Calculated properties

Within r2SCAN+rVV10, AlSiTe₃ (space group C2/m, No. 12) (biaxially strained by +1% in the (001) plane) is found to have a lowest zone-centre optic mode frequency (negative when imaginary) of 66.49 cm^-1.
LiAg₂Si (space group Fm3̄m, No. 225) was studied in MACE-MPA-0 (machine-learned potential), where its lowest zone-centre optic mode frequency (negative when imaginary) equals 92.61 cm^-1.
Within r2SCAN, ZnAl₂HfN₄ (space group I4̄2m, No. 121) is found to have a lowest zone-centre optic mode frequency (negative when imaginary) of 170.6 cm^-1, a ⟨ε∞⟩ of 5.363, a n_avg (long-wavelength limit, mean over directions) of 2.316 and a double refraction (ne − no) of 0.040.
GaSbAs2 (space group R-3m) (on the lattice of GaAlAs2) was studied in PET-MAD-S 1.6 (machine-learned potential), where its lowest zone-centre optic mode frequency (negative when imaginary) equals 101.6 cm^-1.
Ta3Zn2N (space group P4132) was studied in SevenNet-0 (machine-learned potential), where its lowest zone-centre optic mode frequency (negative when imaginary) equals 73.89 cm^-1.
Within r2SCAN, NbRhSb (space group F4̄3m, No. 216) is found to have a lowest zone-centre optic mode frequency (negative when imaginary) of 166.6 cm^-1, an average linear CTE at 300 K of 8.757 ppm/°C and a heat-capacity-weighted average of the mode Grüneisen parameters at 300 K of 2.105.
B₄P₂AsSb (space group P4̄m2, No. 115) was studied in PET-OMat-S (machine-learned potential), where its lowest zone-centre optic mode frequency (negative when imaginary) equals 127.2 cm^-1.
tetragonal diiron boride (space group I4/mcm, No. 140) was studied in HISS, where its lowest zone-centre optic mode frequency (negative when imaginary) equals -163.9 cm^-1.